Simulation summary

CuSn2 (Pnma, no. 62); r2SCAN; electronic density of states at the Fermi level N(E_F) 0.37 per eV per atom